Crystal, Theory, Remark, Result
Cu (001) in contact with IrSi (010), r²SCAN+rVV10, -, work of separation 3.49 J/m^2; adhesion energy W_ad (capped at twice the metal's surface energy) 3.49 J/m^2; angle of contact 43 °; film–substrate separation 1.85 angstrom
F-43m BP(110) on F-43m TaRuSb(110), r²SCAN+rVV10, -, work of separation 2.75 J/m^2; shortest nearest-neighbor distance across the interface 2.28 angstrom; interface dipole Δ 1.17 eV
rhombohedral LiCoO2 (10-14) on kesterite Cu2ZnSnS4 (100), r²SCAN+rVV10, -, work of separation 0.435 J/m^2; shortest nearest-neighbor distance across the interface 2.22 angstrom; interface dipole Δ -0.469 eV
Ag(111) on Zr-ended SrZrO3(010) (orthorhombic perovskite structure), r²SCAN+rVV10, this method failed a lab check: a work of adhesion's change between two substrates, work of separation 0.88 J/m^2; adhesion energy W_ad (capped at twice the metal's surface energy) 0.88 J/m^2; angle of contact 107 °